## TiSn2S3Se3 [P3m1]
rVV10 results
volume of the unit cell: 216.3 Å³
number of formula units Z: 1
volume per atom: 24.03 Å³

## PdRb3F5 [P4/mbm]
r²SCAN results
volume of the unit cell: 352.4 Å³
number of formula units Z: 2

## InNaS2 [P3m1]
GGA-PBEsol results
volume of the unit cell: 91.83 Å³
number of formula units Z: 1
volume per atom: 22.96 Å³

## 6H-CdI2 [P3m1]
HSE06+D3(BJ) results
volume of the unit cell (Z = 3): 307.2 Å³
volume per atom: 34.13 Å³

## Sn2Cu2Sr3P4 [R-3m]
r2SCAN+rVV10 results
volume of the unit cell (hexagonal axes, 33 atoms): 754.4 Å³

## HfSiCSn [R3m]
r2SCAN+rVV10 results
volume of the unit cell (hexagonal axes, 12 atoms): 206.0 Å³

## Al3Co5 [P3m1]
PET-OMat-S (machine-learned potential) results
volume of the unit cell: 97.63 Å³
number of formula units Z: 1
volume per atom: 12.20 Å³

## HfTe2 [P-3m1]
LDA results
volume of the unit cell: 82.92 Å³
number of formula units Z: 1

## Fe2BaPAs [I4mm]
r2SCAN+rVV10 results
volume of the unit cell: 183.4 Å³
number of formula units Z: 2

## Cs4Sb2O5 [Cm]
r²SCAN results
volume of the unit cell: 603.2 Å³
number of atoms in the cell: 22

## GeTiO4 [C2]
MACE-MPA-0 (machine-learned potential) results
volume of the unit cell (Z = 4): 497.5 Å³

## PdHf3 [P4/mmm]
r2SCAN+SOC results
volume of the unit cell (4 atoms): 79.48 Å³